| crystal | symmetry | system | functional | remark | result |
|---|---|---|---|---|---|
| Y₆C₂PS₃ | C2/m | - | r²SCAN | - | atomic volume 20.1 Å3/atom |
| Tl2Zr3OF12 | R-3m | - | r²SCAN | - | size of the O NMR quadrupolar coupling CQ 0.034 MHz; max. NQR freq. (O) 0.010 MHz |
| 6H-perovskite Ba₃BiIr₂O₉ | - | - | HSE06 | - | calculated energy band gap 0.65 eV |
| alpha-Zr₂N₂S | - | p-type carriers | r²SCAN + spin-orbit coupling | The undoped crystal's own electrons and holes change the coefficient by 10 μV/K or more up to 10¹⁸ per cm³ at 900 K, and the second set's often at heavier doping and lower temperature too. Those values hang on the gap, and on giving electrons and holes the same relaxation time. r2SCAN usually makes a gap too narrow. HSE06 gives these bands a gap of 1.42 eV | maximum PF/τ at 600 K with a Seebeck coefficient of at least 100 μV/K in magnitude 8.8 ×10¹⁰ W/(m K² s); maximum PF/τ at 900 K with a Seebeck coefficient of at least 100 μV/K in magnitude 20 ×10¹⁰ W/(m K² s) |
| CaGe₃S₄ | Pm | under biaxial strain of -1.2% in the (010) plane | r²SCAN+rVV10 | doubtful: this method may have relaxed the cell to another structure than the given one | lowest Γ-point phonon frequency excluding acoustic modes (imaginary reported as negative) 53.15 1/cm |
| Mg₃AgCu₂ | P-3m1 | - | PET-OMat-S (machine-learned potential) | - | lowest Γ-point phonon frequency excluding acoustic modes (imaginary reported as negative) 83.26 1/cm |
| Y4SiAs2S | P2/m | - | r²SCAN | - | reflectance at 450 nm 34 %; reflectance at 550 nm 35 %; reflectance at 633 nm 35 %; reflectance at 650 nm 35 % |
| Sc₂Co₃Ga | R-3m | - | r²SCAN | - | Co–Co nearest-neighbor distance 2.46 angstrom; closest Co–Ga contact distance 2.52 angstrom; closest Sc–Co contact distance 2.87 angstrom |